Simulation summary

Compound  Space group  Method  Result
LaPt2Ag2  I4/mmm  DFT-r2SCAN  unscreened plasma frequency 4.25 eV; root-mean-square Fermi velocity 5.62 ×10⁵ m/s; λ × ρ0 18.0 ×10⁻¹⁶ Ω m²; minimum plasma energy ħω_p 4.01 eV; max. plasma freq. 4.69 eV; electrical resistivity times electron mean free path (ρ·λ) for transport along the best axis 12.7 ×10⁻¹⁶ Ω m²
La2RhPd3Sb4  P-4m2  DFT-r2SCAN  unscreened plasma frequency 3.59 eV; root-mean-square Fermi velocity 5.17 ×10⁵ m/s; λ × ρ0 20.8 ×10⁻¹⁶ Ω m²; minimum plasma energy ħω_p 2.78 eV; max. plasma freq. 3.94 eV; electrical resistivity times electron mean free path (ρ·λ) for transport along the best axis 17.1 ×10⁻¹⁶ Ω m²
Mn2CrGeSe6  R3  DFT-r2SCAN  unscreened plasma frequency 1.76 eV; root-mean-square Fermi velocity 3.19 ×10⁵ m/s; λ × ρ0 52.6 ×10⁻¹⁶ Ω m²; minimum plasma energy ħω_p 1.70 eV; max. plasma freq. 1.87 eV; electrical resistivity times electron mean free path (ρ·λ) for transport along the best axis 46.0 ×10⁻¹⁶ Ω m²
Hf6CuBi2  P-62m  DFT-r2SCAN  unscreened plasma frequency 2.96 eV; root-mean-square Fermi velocity 3.41 ×10⁵ m/s; λ × ρ0 19.6 ×10⁻¹⁶ Ω m²; minimum plasma energy ħω_p 1.65 eV; max. plasma freq. 4.56 eV; electrical resistivity times electron mean free path (ρ·λ) for transport along the best axis 8.44 ×10⁻¹⁶ Ω m²
Ta5Cr  C2/m  DFT-r2SCAN  unscreened plasma frequency 5.75 eV; root-mean-square Fermi velocity 4.46 ×10⁵ m/s; λ × ρ0 6.94 ×10⁻¹⁶ Ω m²; minimum plasma energy ħω_p 4.26 eV; max. plasma freq. 7.08 eV; electrical resistivity times electron mean free path (ρ·λ) for transport along the best axis 4.45 ×10⁻¹⁶ Ω m²
Ca2La3Mg3  Immm  DFT-r2SCAN  unscreened plasma frequency 2.07 eV; root-mean-square Fermi velocity 2.36 ×10⁵ m/s; λ × ρ0 29.9 ×10⁻¹⁶ Ω m²; minimum plasma energy ħω_p 1.37 eV; max. plasma freq. 2.51 eV; electrical resistivity times electron mean free path (ρ·λ) for transport along the best axis 20.9 ×10⁻¹⁶ Ω m²
La4RuRh  C2/c  DFT-r2SCAN  unscreened plasma frequency 2.90 eV; root-mean-square Fermi velocity 3.41 ×10⁵ m/s; λ × ρ0 21.4 ×10⁻¹⁶ Ω m²; minimum plasma energy ħω_p 1.96 eV; max. plasma freq. 3.36 eV; electrical resistivity times electron mean free path (ρ·λ) for transport along the best axis 16.5 ×10⁻¹⁶ Ω m²
Sr2Mg3Pd4  Cmce  DFT-r2SCAN  unscreened plasma frequency 3.08 eV; root-mean-square Fermi velocity 4.87 ×10⁵ m/s; λ × ρ0 27.3 ×10⁻¹⁶ Ω m²; minimum plasma energy ħω_p 2.89 eV; max. plasma freq. 3.28 eV; electrical resistivity times electron mean free path (ρ·λ) for transport along the best axis 25.1 ×10⁻¹⁶ Ω m²
Sc4SnN2S  P-6m2  DFT-r2SCAN  unscreened plasma frequency 3.44 eV; root-mean-square Fermi velocity 4.49 ×10⁵ m/s; λ × ρ0 19.2 ×10⁻¹⁶ Ω m²; minimum plasma energy ħω_p 1.06 eV; max. plasma freq. 4.14 eV; electrical resistivity times electron mean free path (ρ·λ) for transport along the best axis 13.3 ×10⁻¹⁶ Ω m²
La2ScPt4Sn3  P-4m2  DFT-r2SCAN  unscreened plasma frequency 3.14 eV; root-mean-square Fermi velocity 3.14 ×10⁵ m/s; λ × ρ0 19.3 ×10⁻¹⁶ Ω m²; minimum plasma energy ħω_p 2.50 eV; max. plasma freq. 3.42 eV; electrical resistivity times electron mean free path (ρ·λ) for transport along the best axis 15.9 ×10⁻¹⁶ Ω m²
Sc2ZnIn  Fm-3m  DFT-r2SCAN  unscreened plasma frequency 3.24 eV; root-mean-square Fermi velocity 3.25 ×10⁵ m/s; λ × ρ0 17.0 ×10⁻¹⁶ Ω m²; spin polarization of the current -14 %
CsTlAgCl4  Cmcm  r2SCAN+rVV10  unscreened plasma frequency 1.79 eV; root-mean-square Fermi velocity 3.11 ×10⁵ m/s; λ × ρ0 54.2 ×10⁻¹⁶ Ω m²; minimum plasma energy ħω_p 0.31 eV; max. plasma freq. 2.23 eV; electrical resistivity times electron mean free path (ρ·λ) for transport along the best axis 35.8 ×10⁻¹⁶ Ω m²
Ta3Rh3Pd2  Pmmm  DFT-r2SCAN  unscreened plasma frequency 4.44 eV; root-mean-square Fermi velocity 4.00 ×10⁵ m/s; λ × ρ0 11.4 ×10⁻¹⁶ Ω m²; minimum plasma energy ħω_p 3.51 eV; max. plasma freq. 4.99 eV; electrical resistivity times electron mean free path (ρ·λ) for transport along the best axis 8.92 ×10⁻¹⁶ Ω m²
Ba2AgAu6Bi  C2/m  DFT-r2SCAN  unscreened plasma frequency 3.20 eV; root-mean-square Fermi velocity 5.72 ×10⁵ m/s; λ × ρ0 30.0 ×10⁻¹⁶ Ω m²; minimum plasma energy ħω_p 1.94 eV; max. plasma freq. 3.76 eV; electrical resistivity times electron mean free path (ρ·λ) for transport along the best axis 22.5 ×10⁻¹⁶ Ω m²
B19 WIr  -  DFT-r2SCAN  unscreened plasma frequency 6.59 eV; root-mean-square Fermi velocity 6.46 ×10⁵ m/s; λ × ρ0 7.73 ×10⁻¹⁶ Ω m²; minimum plasma energy ħω_p 6.26 eV; max. plasma freq. 7.01 eV; electrical resistivity times electron mean free path (ρ·λ) for transport along the best axis 6.78 ×10⁻¹⁶ Ω m²
VMn5Si2  R-3m  DFT-r2SCAN  unscreened plasma frequency 2.44 eV; root-mean-square Fermi velocity 2.42 ×10⁵ m/s; λ × ρ0 21.2 ×10⁻¹⁶ Ω m²; minimum plasma energy ħω_p 2.27 eV; max. plasma freq. 2.52 eV; electrical resistivity times electron mean free path (ρ·λ) for transport along the best axis 19.4 ×10⁻¹⁶ Ω m²
Mn5Pt6Ga  Immm  DFT-r2SCAN  unscreened plasma frequency 4.53 eV; root-mean-square Fermi velocity 6.43 ×10⁵ m/s; λ × ρ0 16.2 ×10⁻¹⁶ Ω m²; minimum plasma energy ħω_p 2.97 eV; max. plasma freq. 6.31 eV; electrical resistivity times electron mean free path (ρ·λ) for transport along the best axis 9.16 ×10⁻¹⁶ Ω m²
Mn5Ge2  Ibam  DFT-r2SCAN  unscreened plasma frequency 2.63 eV; root-mean-square Fermi velocity 2.46 ×10⁵ m/s; λ × ρ0 19.5 ×10⁻¹⁶ Ω m²; minimum plasma energy ħω_p 1.96 eV; max. plasma freq. 3.52 eV; electrical resistivity times electron mean free path (ρ·λ) for transport along the best axis 12.2 ×10⁻¹⁶ Ω m²
La3GeC  Pmc2_1  DFT-r2SCAN  unscreened plasma frequency 2.65 eV; root-mean-square Fermi velocity 3.25 ×10⁵ m/s; λ × ρ0 24.3 ×10⁻¹⁶ Ω m²; minimum plasma energy ħω_p 2.25 eV; max. plasma freq. 3.14 eV; electrical resistivity times electron mean free path (ρ·λ) for transport along the best axis 17.3 ×10⁻¹⁶ Ω m²
Li8AuCd3  Cm  DFT-r2SCAN  unscreened plasma frequency 5.71 eV; root-mean-square Fermi velocity 8.01 ×10⁵ m/s; λ × ρ0 12.9 ×10⁻¹⁶ Ω m²; minimum plasma energy ħω_p 5.30 eV; max. plasma freq. 6.28 eV; electrical resistivity times electron mean free path (ρ·λ) for transport along the best axis 11.1 ×10⁻¹⁶ Ω m²
ThSi  Pnma  DFT-r2SCAN  unscreened plasma frequency 2.80 eV; root-mean-square Fermi velocity 3.69 ×10⁵ m/s; λ × ρ0 24.5 ×10⁻¹⁶ Ω m²; minimum plasma energy ħω_p 2.48 eV; max. plasma freq. 3.12 eV; electrical resistivity times electron mean free path (ρ·λ) for transport along the best axis 19.5 ×10⁻¹⁶ Ω m²
La2Zn3In3  Pmmm  DFT-r2SCAN  unscreened plasma frequency 4.03 eV; root-mean-square Fermi velocity 5.51 ×10⁵ m/s; λ × ρ0 18.0 ×10⁻¹⁶ Ω m²; minimum plasma energy ħω_p 3.22 eV; max. plasma freq. 4.80 eV; electrical resistivity times electron mean free path (ρ·λ) for transport along the best axis 12.7 ×10⁻¹⁶ Ω m²
LaFeIn5  P4/mmm  DFT-r2SCAN  unscreened plasma frequency 2.97 eV; root-mean-square Fermi velocity 5.06 ×10⁵ m/s; λ × ρ0 30.4 ×10⁻¹⁶ Ω m²; minimum plasma energy ħω_p 2.87 eV; max. plasma freq. 3.15 eV; electrical resistivity times electron mean free path (ρ·λ) for transport along the best axis 29.1 ×10⁻¹⁶ Ω m²
Pd15Bi4Sb  P4/mmm  DFT-r2SCAN  unscreened plasma frequency 3.99 eV; root-mean-square Fermi velocity 3.24 ×10⁵ m/s; λ × ρ0 12.2 ×10⁻¹⁶ Ω m²; minimum plasma energy ħω_p 3.63 eV; max. plasma freq. 4.16 eV; electrical resistivity times electron mean free path (ρ·λ) for transport along the best axis 11.2 ×10⁻¹⁶ Ω m²